Calculations on mobile holes (h⁺) in trigonal Mg2P2Zn (space group P3m1) with HSE06+SOC yield a max. power factor/τ (Seebeck magnitude ≥ 100 μV/K, T = 300 K) of 4.9 ×10¹⁰ W/(m K² s) and a max. power factor/τ (Seebeck magnitude ≥ 100 μV/K, T = 600 K) of 30 ×10¹⁰ W/(m K² s). With PBEsol, we obtain for trigonal Si5Sn (space group P3m1) a formation energy from the elements of 0.11 eV per atom. Calculations on the (0 1 0) surface plane of orthorhombic AlTi (space group Pmma) (film 13.5 angstroms in thickness) with HSE06 (remark: doubtful: it includes the strain energy of another functional's geometry) yield a surface energy per unit area of 1.64 J/m². With DD-RSH-CAM, we obtain for Li on Sr's site in SrZrO3 (space group Pnma) a zero-phonon energy for electron capture at a centre of charge 0 of 4.84 eV, a Franck–Condon relaxation energy on electron trapping by the 0 charge state of 1.53 eV, a mean phonon energy of the q → q − 1 electron-capture transition with q = 0 of 53 meV, a lower bound on the electron–phonon coupling strength (Huang–Rhys S) for electron capture at defect charge 0 of 29.1, a classical electron capture barrier ΔE_b (initial charge 0) of 1.79 eV and a PL peak position for radiative electron capture by the 0 charge state of 3.31 eV. Calculations on monoclinic AgLaTe2 (space group P21/c) with r²SCAN+rVV10 shifted to the HSE06 gap yield a calculated excess of the optical onset over the energy gap of 0.18 eV, a photon energy at which the direct absorption coefficient reaches 10 μm⁻¹ of 2.36 eV, a direct absorption coefficient at 589 nm of 1.2 per μm and a η_max of an ideal 0.5 μm thick solar cell (direct transitions only) of 19.8 %. With r2SCAN, we obtain for Ba6Sr8Ni (space group R-3) a logarithmic volume derivative of the magnetic moment of 0.12 and a bulk modulus (K) of 10.8 GPa. With r²SCAN+rVV10, we obtain for monoclinic ordered K0.5Na1.5ZrSe3 (space group C2/m) a calculated minimum direct band gap of 2.03 eV. With SOGGA, we obtain for the (0 0 1) surface plane of monoclinic Co2Fe (space group C2/m) (film 4.0 angstroms in thickness) a calculated bandgap energy of 0.00 eV. Calculations on BaCu3In3 (space group Pmmn) with r2SCAN yield an absorptive part of the interband relative permittivity at 0.5 eV of 106, an absorptive part of the interband relative permittivity at 0.75 eV of 71, an absorptive part of the interband relative permittivity at 1 eV of 49, an absorptive part of the interband relative permittivity at 1.25 eV of 35, an absorptive part of the interband relative permittivity at 1.5 eV of 26 and an absorptive part of the interband relative permittivity at 2 eV of 12. Calculations on cubic As4Se8Si (space group F-43m) with r²SCAN+SOC (remark: The undoped crystal's own electrons and holes change the coefficient by 10 μV/K or more up to 10¹⁸ per cm³ at 600 K and up to 10¹⁹ at 900 K, and the second set's often at heavier doping and lower temperature too. Those values, of which some even have their sign reversed, hang on the gap, and on giving electrons and holes the same relaxation time. r2SCAN usually makes a gap too narrow. HSE06 gives these bands a gap of 0.98 eV) yield an undoped thermopower S at 600 K with relaxation time inversely proportional to the DOS of -545 μV K⁻¹ and an undoped thermopower S at 900 K with relaxation time inversely proportional to the DOS of -375 μV K⁻¹. With r²SCAN+SOC, we obtain for mobile holes (h⁺) in rhombohedral AlO3Y (space group R-3c) a (PF/τ)_max (300 K) of 20 ×10¹⁰ W/(m K² s), a (PF/τ)_max (600 K) of 48 ×10¹⁰ W/(m K² s) and a (PF/τ)_max (900 K) of 65 ×10¹⁰ W/(m K² s). Calculations on N on S's site in Cu2ZnSiS4 (space group Pc) (site 2a at 0.16 0.17 0.5) with r²SCAN with HSE06 band edges (remark: further charges may be stable) yield a no. of unpaired electrons for defect charge 0 of 1 and a no. of unpaired electrons for defect charge -1 of 0.00. With r²SCAN+SOC, we obtain for orthorhombic CoIr2 (space group Immm) a magnetic polarization J (spin only) of 0.48 T. Calculations on monoclinic AuLiRb2Se2 (space group C2/m) with WC yield a harmonic mean of the directional hole effective masses of 1.184 m₀. Calculations on the (1 1 0) surface plane of CsCl-type SeTh (film 15.3 angstroms in thickness) with HSEsol yield a density of states within about 0.2 eV of the Fermi energy of 0.690 states/eV per atom. With r²SCAN+rVV10 with HSE06 band edges, we obtain for a hexagonal Pd2Ge (10-11) contact on B1 NaI (110) (remark: this method failed a lab check: a barrier's change between two metals on one substrate) an n-SBH of 2.00 eV and a p-SBH of 2.47 eV. Calculations on La4Pd3Ge (space group Pmm2) with r2SCAN yield a 5d orbital population per La atom (occupied states) of 2.0, an E_F-referenced center of mass of the occupied La 5d partial DOS of -2.11 eV, a 4f orbital population per La atom (occupied states) of 0.2, an E_F-referenced center of mass of the occupied La 4f partial DOS of -1.92 eV, a 4d orbital population per Pd atom (occupied states) of 9.2 and an E_F-referenced center of mass of the occupied Pd 4d partial DOS of -3.39 eV. Calculations on tetragonal AuHfPt (space group P4/nmm) with r2SCAN yield a formation energy from the elements of -0.98 eV per atom. With r2SCAN, we obtain for Ti2Cu2Be15 (space group R-3m) a crystal density of 3.41 g/cm3, an energy above the convex hull of competing phases of 9 meV atom⁻¹, a cohesive energy per atom of 4.11 eV per atom and a DOS(E_F) of 0.25 per eV per atom. Calculations on monoclinic Bi2MnS6Sn (space group C2/m) with r²SCAN+rVV10 yield a volume per atom of 22.0 Å^3/atom. With r²SCAN with HSE06 band edges, we obtain for F on O's site in Ca3WO6 (space group P21/c) (site 4e at 0.26 0.73 0.43) (remark: further charges may be stable) a zero-phonon line (ZPL) for hole capture at q = 0 of 3.87 eV, a reorganisation energy λ for hole capture by a centre of charge 0 of 1.02 eV, an average phonon energy ⟨ħω⟩ for hole trapping at a defect of charge 0 of 83 meV, a Huang–Rhys factor S (lower bound, hole capture, q = 0) of 12.3, a ΔE_b (classical, nonradiative hole capture, q = 0) of 1.99 eV and a PL peak position for radiative hole capture by the 0 charge state of 2.85 eV. With r2SCAN, we obtain for orthorhombic Ca2NO3P (space group Pnma) a volume per atom of 12.3 Å^3/atom. With r2SCAN, we obtain for the (10-10) surface plane of D019 Ir3W (top layer 2 Ir, then WIr) a work function of 5.18 eV. Calculations on rhombohedral KO2Ti (space group R-3m) with r2SCAN yield a formation energy from the elements of -2.59 eV per atom. With r2SCAN, we obtain for tetragonal Pt8V (space group I4/mmm) an rms thermal displacement of V atoms parallel to c at 298 K of 0.072 Å, an rms displacement of V perpendicular to c at 298 K of 0.076 Å, an rms thermal displacement of Pt atoms parallel to c at 298 K of 0.067 Å and an rms displacement of Pt perpendicular to c at 298 K of 0.066 Å. With r2SCAN, we obtain for tetragonal AgLa2Si3Zn4 (space group P-4m2) a minimum Zn–Si interatomic distance of 2.43 Å, a minimum Ag–Zn interatomic distance of 2.55 Å and a minimum La–Si interatomic distance of 3.23 Å. Calculations on cubic Cr3In (space group Pm-3n) with PBEsol (remark: doubtful: the cell is unstable against strain in DFT) yield a shear modulus (VRH average) of 54.12 GPa, a VRH Young's modulus of 149.4 GPa, a c11 of 271.2 GPa, a c12 of 177.4 GPa, a c44 of 59.58 GPa and a Poisson's ratio ν_H in the Hill approximation of 0.381. Calculations on orthorhombic CeMnNO (space group Pmc21) with r2SCAN yield an average Bader charge of Ce of 1.85 e, an average Bader charge of Mn of 1.23 e, an average Bader charge of O of -1.37 e and an average Bader charge of N of -1.71 e. With r2SCAN, we obtain for hexagonal CaH6LuNa (space group P-6) (-1.5% (0001) biaxial strain) an ε(0) of 11.1. Calculations on the 4H-SiC/Sc0.9Sr0.1O1.45 interface with dielectric-dependent PBE0 (remark: a learned potential made the glass) yield a calculated band gap of the dielectric of 5.91 eV. Calculations on tetragonal MgNbO6Ta (space group P-421m) with HSE06 yield a calculated minimum direct band gap of 3.86 eV. Calculations on monoclinic C18H8N4O2 (space group C2/m) (-2% axial strain in the [100] direction) with SevenNet-0+D3(BJ) (machine-learned potential) yield an E_strain of 0.032 meV atom⁻¹ and a uniaxial tensile stress (negative in compression) of -0.107 GPa.